Computed values

Calculations on ScZn11 (space group Pm-3m) with r²SCAN yield a unit cell volume of 541.8 Å³ and a number of formula units Z of 3.
Calculations on Sr6Te4SSe (space group C2/m) with r²SCAN yield a volume of the conventional unit cell (Z = 2) of 837.1 Å³ and a volume per atom of 34.88 Å³.
With r²SCAN, we obtain for AgAl₃ (space group P4/nmm, no. 129) a unit cell volume (8 atoms) of 130.2 Å³.
Calculations on NaTlTe (space group P4/nmm, no. 129) with r²SCAN+rVV10 yield a unit cell volume (Z = 2) of 190.1 Å³ and a volume per atom of 31.68 Å³.
With HSE06, we obtain for MgHfAg₄ (space group Cmmm, no. 65) a unit cell volume (Z = 2) of 218.8 Å³.
Calculations on SbSe₂ (space group P1̄, no. 2) with PET-MAD-S 1.6+D3(BJ) (machine-learned potential) yield a volume of the conventional unit cell of 168.2 Å³ and a number of formula units Z of 2.
With HSE06, we obtain for chalcopyrite cadmium germanium diphosphide (space group I4̄2d, no. 122) a unit cell volume (16 atoms) of 359.7 Å³.
Calculations on Zr₂FeZn₃ (space group P6₃/mmc, no. 194) with MACE-MPA-0 (machine-learned potential) yield a unit cell volume of 191.7 Å³ and a number of formula units Z of 2.
Calculations on (NH₄)₆Sb₄(SO₄)₃F₁₂ (space group P3, no. 143) with PBE (remark: it relaxed far from the starting structure) yield a cell volume (183 atoms) of 2070 Å³.
With HSE06, we obtain for KRbCdSiS₄ (space group I222, no. 23) a volume of the unit cell (16 atoms) of 412.0 Å³ and a volume per atom of 25.75 Å³.
With N12, we obtain for Mg₄ZnSe₅ (space group R3̄m, no. 166) a unit cell volume (hexagonal axes) of 587.2 Å³ and a number of atoms in the cell of 30.
With r²SCAN, we obtain for Ni₂PdO₄ (space group Fd3̄m, no. 227) a unit-cell volume (Z = 8) of 582.4 Å³.